DFT results

rhombohedral CrW2Se2S4 (#160) | r2SCAN+rVV10 | magnetization M: 0.00 μ_B/atom
hexagonal Sc2MnRu3 (#194) | r2SCAN meta-GGA | mean Bader charge on scandium atoms: 1.55 e | mean Bader charge on manganese atoms: 0.21 e | mean Bader charge on ruthenium atoms: -1.11 e
Pd2Pt2Cu (Immm) | r2SCAN meta-GGA | single-crystal elastic constant C11: 337 GPa | single-crystal elastic constant C12: 179 GPa | single-crystal elastic constant C13: 142 GPa | single-crystal elastic constant C22: 249 GPa | single-crystal elastic constant C23: 187 GPa | single-crystal elastic constant C33: 319 GPa
NdGa3(BO3)4 (R32), interstitial O, in the growth that favours it most | r2SCAN with HSE06 band edges (remark: further charges may be stable) | E_f(q = 0, EF = E_VBM): 3.25 eV | E_f(q = -1, EF = E_VBM): 5.53 eV | E_f(q = -2, EF = E_VBM): 8.77 eV
orthorhombic SrBi2Ta2O9 (110)/orthorhombic Ca2SnO4 (010) interface | r2SCAN+rVV10 | work of separation (WoS): 1.67 J/m² | shortest nearest-neighbor distance across the interface: 2.19 Å | interface dipole: 1.11 eV
orthorhombic Ru3Al2Si (#65) | SevenNet-l3i5 (machine-learned potential) (remark: without LO-TO splitting) | top zone-centre optical mode: 317 cm-1
rhombohedral SnZn4Se4Te (#160) | rev-vdW-DF2 | ΔEf: -0.38 eV atom⁻¹
tetragonal osmium disilicide (OsSi2) (#123) | r2SCAN meta-GGA (remark: without LO-TO splitting) | top zone-centre optical mode: 583 cm-1